Computed values

formula; symmetry; case; method; remark; result
La2Hf2O5S2; I4/mmm; (001) surface; DFT (r2SCAN); -; surface energy σ 0.42 J/m²
orthorhombic Ir1 Ni1; Pnma, no. 62; -; DFT (r2SCAN); -; "bare plasma frequency ω_pl 4.16 eV; root-mean-square Fermi velocity 2.64 ×10⁵ m/s; product of electrical resistivity ρ and carrier mean free path λ 8.48 ×10⁻¹⁶ Ω m²; ω_p,min 3.11 eV; largest intraband plasma frequency 4.85 eV; resistivity scaling figure of merit ρλ for the best axis 6.53 ×10⁻¹⁶ Ω m²"
orthorhombic F6 Li2 Rb3; Fmmm, no. 69; -; DFT (r2SCAN); -; "magnetic polarization J 0.066 T; spin polarization ratio at the Fermi level -100 %"
tetragonal Cd2 Hg1 Mg1 S4; I-42m, no. 121; In-on-Cd substitution; r2SCAN+rVV10 with HSE06 band edges; -; "ε(0/+) − E_v 2.19 eV; E_c − ε(0/+) 0.03 eV"
orthorhombic Hg4 Se1 Te3; Pmn2_1, no. 31; holes; r2SCAN + spin-orbit coupling; The undoped crystal's own electrons and holes change the coefficient by 10 μV/K or more up to 10¹⁹ per cm³ at 300 K, up to 10²⁰ at 600 K and up to 10²⁰ at 900 K, and the second set's often at heavier doping and lower temperature too. Those values, of which some even have their sign reversed, hang on the gap, and on giving electrons and holes the same relaxation time. r2SCAN usually makes a gap too narrow. HSE06 gives these bands no gap; "Seebeck coefficient S at T = 900 K and doping concentration 1e+18 cm⁻³ -63 μV K⁻¹; Seebeck coefficient S at T = 900 K and doping concentration 1e+19 cm⁻³ -35 μV K⁻¹; Seebeck coefficient S at T = 900 K and doping concentration 1e+20 cm⁻³ 147 μV K⁻¹; Seebeck coefficient S at T = 900 K and doping concentration 1e+21 cm⁻³ 75 μV K⁻¹"
monoclinic O4 Y2 Zn1; C2/m, no. 12; -; DFT (r2SCAN); -; "electron Fröhlich parameter α_e 2.38; e⁻ polaron binding energy 144 meV; conduction-band polaron mass 0.93 mₑ; hole Fröhlich coupling constant 4.48; stabilisation energy of the hole polaron 280 meV"
tetragonal Ag2 Ba1 Mg6; P4/mmm, no. 123; -; DFT (r2SCAN); -; ρ × λ (worst axis) 21.0 ×10⁻¹⁶ Ω m²
tetragonal In1 Te4 Y1; I4/mcm, no. 140; -; r2SCAN+rVV10; -; total magnetic moment per atom 0.00 μB per atom